First-principles data

| compound | symmetry | theory | result |
|---|---|---|---|
| ScAl2BN4 | P2/m | PET-OMat-S (machine-learned potential) | unit cell volume (8 atoms) 71.28 Å³; volume per atom 8.910 Å³ |
| spinel LiTi2O4 | Fd-3m | optB88-vdW | unit cell volume 594.2 Å³; number of atoms in the cell 56 |
| Gd2PtCd2In6 | P4/mmm | PBE+U | volume of the unit cell (11 atoms) 266.9 Å³ |
| CaPt3Al2 | P6/mmm | r2SCAN meta-GGA | unit cell volume (Z = 1) 105.7 Å³ |